DFT results

compound & space group & method & result \\
\hline
NaLaOsH6 & P3m1 & r2SCAN+rVV10 & cell volume V 93.42 Å³; number of formula units Z 1 \\
Y13Gd3O24 & P1 & DFT-r2SCAN & cell volume V 603.2 Å³; number of formula units Z 1; volume per atom 15.08 Å³ \\
HgPb2Se3 & P-3m1 & AM05 & cell volume V 160.2 Å³; number of atoms in the cell 6; volume per atom 26.69 Å³ \\
MgCd2Zn2S5 & Cm & DFT-HSE06 & cell volume V 451.4 Å³; number of formula units Z 2 \\
Rh4Cd3MgGe2 & Cm & PET-OMat-S (machine-learned potential) & cell volume V 361.4 Å³; number of atoms in the cell 20 \\
MgSn2S2Se & I4mm & DFT-r2SCAN & cell volume V 291.2 Å³; number of atoms in the cell 12 \\
LaCoRhAs2 & P4/nmm & DFT-r2SCAN & cell volume V 173.3 Å³; number of formula units Z 2 \\
ScLaSi & I4/mmm & MACE-MPA-0 (machine-learned potential) & cell volume V 299.9 Å³; number of atoms in the cell 12 \\
Pb3SiO & Pm-3m & DFT (LDA) & cell volume V 114.9 Å³; number of atoms in the cell 5; volume per atom 22.99 Å³ \\
NbSiO4 & C2 & DFT-r2SCAN & cell volume V 1771 Å³; number of atoms in the cell 144; volume per atom 12.30 Å³ \\
Ta2PdAl3 & P63/mmc & DFT-r2SCAN & cell volume V 184.6 Å³; number of formula units Z 2 \\
NbTi7N8 & Fm-3m & DFT-r2SCAN & cell volume V (64 atoms) 617.6 Å³; volume per atom 9.650 Å³ \\
α′-InAg3 & - & BLYP & cell volume V 81.87 Å³; number of atoms in the cell 4; volume per atom 20.47 Å³ \\
monoclinic L-histidine (C6H9N3O2) & - & r2SCAN+rVV10 & cell volume V (Z = 2) 338.0 Å³; volume per atom 8.450 Å³ \\
SnMg2SiN4 & I-4 & PET-MAD-S 1.6+D3(BJ) (machine-learned potential) & cell volume V (16 atoms) 193.1 Å³ \\